## SrNi$_2$Si$_2$ [I4/mmm]
PBE results
cell volume per atom: 16.8 Å³/atom

## Tl$_4$SnS$_3$ [P4/ncc]
r2SCAN+rVV10 results
mass density: 7.89 g cm⁻³
energy above the convex hull of competing phases: 28 meV atom⁻¹
cohesive energy per atom: 3.18 eV/atom
measured: density = 7.85 g/cm³ (directly measured density)

## Ti3AlN [Pm-3m], +0.75% biaxial strain in the (001) plane
PBEsol results
E$_{strained}$ − E$_{unstrained}$: 0.479 meV atom⁻¹
average in-plane stress (tensile positive): 1.285 GPa

## AgGaSiSe$_4$ [I$\bar{4}$]
HSE06 results
calculated electronic band gap: 2.60 eV
measured: AgGaSiSe4 (orthorhombic): band gap = 2.63 eV

## aluminium oxybromide [Pmmn]
r2SCAN+rVV10 with independent particles and G0W0's gap, where absorption reaches 1 per μm results
remark: by direct transitions alone, 0.37 eV above the indirect gap
photon energy at α = 1 × 10⁴ cm⁻¹: 7.40 eV

## HfMnP2 [P-3m1]
r2SCAN results
remark: the magnetic order is undecided
maximum local moment m$_{max}$: 3.67 μB
saturation magnetisation μ_0M_s: 0.69 T
abs(P(E$_F$)): 10 %
energy by which FM order is favored over the best competing order: 1 meV per magnetic atom

## RhTeCl [P63/mmc]
r2SCAN+rVV10 results
lowest zone-centre optical mode frequency: -9 cm^-1
ω$_{max}$(Γ) with LO–TO splitting: 270 cm^-1

## 3C-carborundum [F$\bar{4}$3m], at 20 GPa
SCAN results
calculated electronic band gap: 1.65 eV
measured: SiC (3C, F-43m) at ambient pressure: band gap = 2.39 eV

## antimonyl bromide [P2$_1$/m]
r2SCAN results
calculated E$_P$ at the smallest direct gap: 3.56 eV

## K2LiCuF6 [Fm-3m]
r2SCAN results
cell volume per atom: 12.3 Å³/atom

## ZnTe [F-43m], +3% biaxial strain in the (001) plane, other dimensions held
PBE results
E$_{strained}$ − E$_{unstrained}$: 14.25 meV atom⁻¹
average in-plane stress (tensile positive): 2.516 GPa

## ReO$_2$Cl$_2$ [I4/mmm]
r2SCAN+rVV10 results
bulk modulus B$_0$: 64 GPa

## TiN on 2.65 nm HfO2 and 0.5 nm SiO2, oxygen plane with 2 N, contact plane with 4 Pt
Tsu-Esaki tunnelling with the PBEsol/HSE06 barrier and PBEsol band mass results
log₁₀(J$_{gate}$): -7.85 A/cm²

## InAlAs2 [R3m]
optB86b-vdW results
formation energy from the elements: -0.33 eV/atom

## LiPtAl$_2$ [Fm$\bar{3}$m], neutral Al-on-Pt antisite (Al$_\text{Pt}$), 32-atom cell
r2SCAN results
mean outward NN displacement Δr around the defect: 0.096 Å
maximum host-atom displacement: 0.096 Å

## GeTiO$_3$ [R$\bar{3}$], ultrathin sheet, 1 layer
rev-vdW-DF2 results
cleaving energy: 0.18 J/m2